{"formula": "Sr4IrAu", "sg": "P4/mmm", "xc": "r2SCAN meta-GGA", "volume of the unit cell [Å³]": 203.1, "number of atoms in the cell": 6, "volume per atom [Å³]": 33.85}
{"formula": "hexagonal ZnCuMg", "sg": "#194", "xc": "r2SCAN meta-GGA", "volume of the unit cell (6 atoms) [Å³]": 90.18}
{"formula": "rhombohedral Au4Rb3Cs", "sg": "#166", "xc": "PET-OMat-S (machine-learned potential)", "volume of the unit cell (hexagonal axes, 24 atoms) [Å³]": 917.2}
{"formula": "monoclinic La4MgCaS6", "sg": "#10", "xc": "PET-OMat-S (machine-learned potential)", "volume of the unit cell [Å³]": 287.2, "number of atoms in the cell": 12}
{"formula": "trigonal HgCdS2", "sg": "#156", "xc": "PET-OMAD-S (machine-learned potential)", "volume of the unit cell [Å³]": 100.1, "number of atoms in the cell": 4, "volume per atom [Å³]": 25.03}
{"formula": "PtMn", "sg": "P4/mmm", "xc": "DFT (PBEsol)", "remark": "not the ground state", "volume of the unit cell [Å³]": 29.08, "number of formula units Z": 1}
{"formula": "tetragonal Ir4FeLa2Ge3", "sg": "#115", "xc": "HSE06 hybrid DFT", "remark": "not the ground state", "volume of the unit cell (10 atoms) [Å³]": 184.1, "volume per atom [Å³]": 18.41}
{"formula": "orthorhombic Al2LiNaO4", "sg": "#20", "xc": "MACE-MPA-0 (machine-learned potential)", "volume of the unit cell [Å³]": 385.6, "number of formula units Z": 4, "volume per atom [Å³]": 12.05}
{"formula": "orthorhombic Ni2VTa3", "sg": "#42", "xc": "r2SCAN+rVV10", "volume of the unit cell [Å³]": 352.0, "number of atoms in the cell": 24, "volume per atom [Å³]": 14.67}
{"formula": "orthorhombic SnPbZn2Rb4", "sg": "#38", "xc": "vdW-DF-cx", "volume of the unit cell (16 atoms) [Å³]": 601.7}
{"formula": "Ag2MgTe2", "sg": "P42/nmc", "xc": "r2SCAN+rVV10", "volume of the unit cell [Å³]": 279.7, "number of formula units Z": 2}
{"formula": "orthorhombic InK3P2", "sg": "#72", "xc": "r2SCAN+rVV10", "volume of the unit cell (Z = 4) [Å³]": 739.2}